Computed values

ordered PtSe0.5S1.5 (space group P-3m1, No. 164)
functional: rev-vdW-DF2
alloy formation enthalpy from the P-3m1 parent compounds PtS2 and PtSe2: 3.499 meV atom⁻¹